formula, symmetry, theory, energy to promote an f electron to empty band states (Hubbard-I limit) [eV]
Tl3Sm4Si2, Cmmm, DFT (PBEsol), 5.6
U7As2N10, P-3m1, DFT (PBEsol), 1.6
EuSO4, I4_1/a, DFT (PBEsol), 3.5
Li2EuBO4, I-42m, DFT (PBEsol), 8.3